Calculated properties

Calculations on AmAu₄ (No. 139) with r2SCAN yield an energy above the hull (EAH) of 40 meV atom⁻¹, an energy of cohesion of 3.66 eV/atom, an electronic DOS g(EF) of 0.49 per eV per atom, a γ_band of 5.75 mJ/(mol K²), a crystal density of 16.14 g/cm^3 and an energy of formation including the spin-orbit interaction of -0.463 eV/atom. Calculations on Bi₂LaMg (No. 123) with r2SCAN+rVV10 yield an energy above the hull (EAH) of 145 meV atom⁻¹, an energy of cohesion of 3.44 eV/atom, an electronic DOS g(EF) of 0.52 per eV per atom, a γ_band of 4.88 mJ/(mol K²), a crystal density of 8.27 g/cm^3 and an energy of formation including the spin-orbit interaction of -0.648 eV/atom. With r2SCAN+rVV10, we obtain for FeKP (No. 129) an energy above the hull (EAH) of 0.0 meV atom⁻¹, an energy of cohesion of 3.57 eV/atom, an electronic DOS g(EF) of 0.56 per eV per atom, a γ_band of 3.93 mJ/(mol K²) and a crystal density of 2.66 g/cm^3. With r2SCAN, we obtain for ScZr8 (I4/mmm) an energy above the hull (EAH) of 88 meV atom⁻¹, an energy of cohesion of 5.44 eV/atom, an electronic DOS g(EF) of 1.49 per eV per atom, a γ_band of 31.68 mJ/(mol K²) and a crystal density of 6.12 g/cm^3. With r2SCAN, we obtain for Sr2NiIr3Ge4 (P-4m2) an energy above the hull (EAH) of 86 meV atom⁻¹, an energy of cohesion of 5.10 eV/atom, an electronic DOS g(EF) of 0.56 per eV per atom, a γ_band of 13.2 mJ/(mol K²), a crystal density of 9.83 g/cm^3 and an energy of formation including the spin-orbit interaction of -0.577 eV/atom. Calculations on CuRh₅Zn₄ (No. 123) with r2SCAN yield an energy above the hull (EAH) of 39 meV atom⁻¹, an energy of cohesion of 4.01 eV/atom, an electronic DOS g(EF) of 0.80 per eV per atom, a γ_band of 18.9 mJ/(mol K²) and a crystal density of 10.56 g/cm^3. With r2SCAN, we obtain for Ag3OF2 (Pnma) an energy above the hull (EAH) of 48 meV atom⁻¹, an energy of cohesion of 2.98 eV/atom, an electronic DOS g(EF) of 0.34 per eV per atom, a γ_band of 4.86 mJ/(mol K²) and a crystal density of 7.63 g/cm^3. With r2SCAN, we obtain for AgGaPt₂ (No. 123) an energy above the hull (EAH) of 3 meV atom⁻¹, an energy of cohesion of 4.70 eV/atom, an electronic DOS g(EF) of 0.21 per eV per atom, a γ_band of 2.00 mJ/(mol K²), a crystal density of 15.31 g/cm^3 and an energy of formation including the spin-orbit interaction of -0.396 eV/atom. With r2SCAN, we obtain for Au₅RhZn₆ (No. 71) an energy above the hull (EAH) of 29 meV atom⁻¹, an energy of cohesion of 2.88 eV/atom, an electronic DOS g(EF) of 0.32 per eV per atom, a γ_band of 9.0 mJ/(mol K²), a crystal density of 13.47 g/cm^3 and an energy of formation including the spin-orbit interaction of -0.267 eV/atom. Calculations on LaNNi₂Sb (No. 63) with r2SCAN yield an energy above the hull (EAH) of 7 meV atom⁻¹, an energy of cohesion of 4.84 eV/atom, an electronic DOS g(EF) of 0.68 per eV per atom, a γ_band of 8.00 mJ/(mol K²), a crystal density of 7.99 g/cm^3 and an energy of formation including the spin-orbit interaction of -0.720 eV/atom. Calculations on B₄Ir₄Tb (No. 86) with r2SCAN (remark: 4f levels left out) yield an energy above the hull (EAH) of 0.0 meV atom⁻¹, an electronic DOS g(EF) of 0.24 per eV per atom, a γ_band of 5.13 mJ/(mol K²), a crystal density of 14.08 g/cm^3 and an energy of formation including the spin-orbit interaction of -0.614 eV/atom. Calculations on TiPt4Al3 (Pmma) with r2SCAN yield an energy above the hull (EAH) of 77 meV atom⁻¹, an energy of cohesion of 5.78 eV/atom, an electronic DOS g(EF) of 0.42 per eV per atom, a γ_band of 7.92 mJ/(mol K²), a crystal density of 12.83 g/cm^3 and an energy of formation including the spin-orbit interaction of -0.984 eV/atom. Calculations on Ba₂In₃Pd (No. 8) with r2SCAN yield an energy above the hull (EAH) of 37 meV atom⁻¹, an energy of cohesion of 3.20 eV/atom, an electronic DOS g(EF) of 0.28 per eV per atom, a γ_band of 4.02 mJ/(mol K²) and a crystal density of 6.47 g/cm^3. Calculations on VPN3 (Amm2) with r2SCAN yield an energy above the hull (EAH) of 61 meV atom⁻¹, an energy of cohesion of 5.19 eV/atom, an electronic DOS g(EF) of 0.14 per eV per atom, a γ_band of 1.65 mJ/(mol K²) and a crystal density of 3.35 g/cm^3. With r2SCAN, we obtain for SrPd8P2 (C2/m) an energy above the hull (EAH) of 2 meV atom⁻¹, an energy of cohesion of 4.37 eV/atom, an electronic DOS g(EF) of 0.37 per eV per atom, a γ_band of 9.6 mJ/(mol K²) and a crystal density of 9.29 g/cm^3. With r2SCAN, we obtain for Bi₃Ga₃Y₁₀ (No. 189) an energy above the hull (EAH) of 18 meV atom⁻¹, an energy of cohesion of 4.28 eV/atom, an electronic DOS g(EF) of 0.47 per eV per atom, a γ_band of 17.6 mJ/(mol K²), a crystal density of 6.43 g/cm^3 and an energy of formation including the spin-orbit interaction of -0.732 eV/atom. Calculations on SrLaAg4 (Immm) with r2SCAN yield an energy above the hull (EAH) of 22 meV atom⁻¹, an energy of cohesion of 3.14 eV/atom, an electronic DOS g(EF) of 0.77 per eV per atom, a γ_band of 10.86 mJ/(mol K²) and a crystal density of 7.09 g/cm^3. Calculations on BiRu₂Sc (No. 225) with r2SCAN yield an energy above the hull (EAH) of 103 meV atom⁻¹, an energy of cohesion of 5.05 eV/atom, an electronic DOS g(EF) of 0.05 per eV per atom, a γ_band of 0.44 mJ/(mol K²), a crystal density of 11.21 g/cm^3 and an energy of formation including the spin-orbit interaction of -0.268 eV/atom. With r2SCAN, we obtain for Cu₃Pt₄Sb (No. 139) an energy above the hull (EAH) of 23 meV atom⁻¹, an energy of cohesion of 4.84 eV/atom, an electronic DOS g(EF) of 0.31 per eV per atom, a γ_band of 5.84 mJ/(mol K²), a crystal density of 15.64 g/cm^3 and an energy of formation including the spin-orbit interaction of -0.197 eV/atom. Calculations on Hg6As2BrCl2 (P-1) with r2SCAN+rVV10 yield an energy above the hull (EAH) of 92 meV atom⁻¹, an energy of cohesion of 1.62 eV/atom, an electronic DOS g(EF) of 0.07 per eV per atom, a γ_band of 1.8 mJ/(mol K²), a crystal density of 8.26 g/cm^3 and an energy of formation including the spin-orbit interaction of -0.278 eV/atom. Calculations on Ca₂In₃Pd (No. 194) with r2SCAN yield an energy above the hull (EAH) of 59 meV atom⁻¹, an energy of cohesion of 3.20 eV/atom, an electronic DOS g(EF) of 0.34 per eV per atom, a γ_band of 4.80 mJ/(mol K²) and a crystal density of 6.16 g/cm^3. With r2SCAN, we obtain for CaSSeY (No. 160) an energy above the hull (EAH) of 50 meV atom⁻¹, an energy of cohesion of 5.17 eV/atom, an electronic DOS g(EF) of 0.36 per eV per atom, a γ_band of 3.36 mJ/(mol K²) and a crystal density of 4.28 g/cm^3. With r2SCAN, we obtain for Ba₃Ca₂Sr₃ (No. 47) an energy above the hull (EAH) of 35 meV atom⁻¹, an energy of cohesion of 1.94 eV/atom, an electronic DOS g(EF) of 0.84 per eV per atom, a γ_band of 15.84 mJ/(mol K²) and a crystal density of 2.81 g/cm^3. Calculations on In₈Pd₄Y (No. 139) with r2SCAN yield an energy above the hull (EAH) of 80 meV atom⁻¹, an energy of cohesion of 3.56 eV/atom, an electronic DOS g(EF) of 0.31 per eV per atom, a γ_band of 9.6 mJ/(mol K²) and a crystal density of 9.03 g/cm^3. With r2SCAN, we obtain for Ta6WFe (I4/mmm) an energy above the hull (EAH) of 44 meV atom⁻¹, an energy of cohesion of 7.56 eV/atom, an electronic DOS g(EF) of 0.71 per eV per atom, a γ_band of 13.36 mJ/(mol K²), a crystal density of 16.3 g/cm^3 and an energy of formation including the spin-orbit interaction of -0.016 eV/atom. Calculations on In₃Pt₂ScY₂ (No. 38) with r2SCAN yield an energy above the hull (EAH) of 34 meV atom⁻¹, an energy of cohesion of 4.82 eV/atom, an electronic DOS g(EF) of 0.54 per eV per atom, a γ_band of 10.16 mJ/(mol K²), a crystal density of 8.91 g/cm^3 and an energy of formation including the spin-orbit interaction of -0.959 eV/atom. With r2SCAN, we obtain for CoGa₃Rh₂ (No. 123) an energy above the hull (EAH) of 2 meV atom⁻¹, an energy of cohesion of 4.57 eV/atom, an electronic DOS g(EF) of 0.28 per eV per atom, a γ_band of 3.96 mJ/(mol K²) and a crystal density of 10.11 g/cm^3. Calculations on Au₃InMg₂Y₃ (No. 38) with r2SCAN yield an energy above the hull (EAH) of 0.0 meV atom⁻¹, an energy of cohesion of 3.96 eV/atom, an electronic DOS g(EF) of 0.64 per eV per atom, a γ_band of 13.59 mJ/(mol K²), a crystal density of 8.31 g/cm^3 and an energy of formation including the spin-orbit interaction of -0.828 eV/atom. With r2SCAN, we obtain for HfOsSi (No. 46) an energy above the hull (EAH) of 0.0 meV atom⁻¹, an energy of cohesion of 7.29 eV/atom, an electronic DOS g(EF) of 0.26 per eV per atom, a γ_band of 1.80 mJ/(mol K²), a crystal density of 14.13 g/cm^3 and an energy of formation including the spin-orbit interaction of -0.903 eV/atom. Calculations on Sc4ZrP5 (Immm) with r2SCAN yield an energy above the hull (EAH) of 2 meV atom⁻¹, an energy of cohesion of 5.55 eV/atom, an electronic DOS g(EF) of 0.19 per eV per atom, a γ_band of 4.4 mJ/(mol K²) and a crystal density of 3.79 g/cm^3. With r2SCAN, we obtain for Ba₃Cu₂In₉ (No. 71) an energy above the hull (EAH) of 107 meV atom⁻¹, an energy of cohesion of 2.91 eV/atom, an electronic DOS g(EF) of 0.39 per eV per atom, a γ_band of 12.9 mJ/(mol K²) and a crystal density of 6.79 g/cm^3. Calculations on HfIr₂Pd (No. 123) with r2SCAN yield an energy above the hull (EAH) of 85 meV atom⁻¹, an energy of cohesion of 6.95 eV/atom, an electronic DOS g(EF) of 0.56 per eV per atom, a γ_band of 5.32 mJ/(mol K²), a crystal density of 18.01 g/cm^3 and an energy of formation including the spin-orbit interaction of -0.775 eV/atom.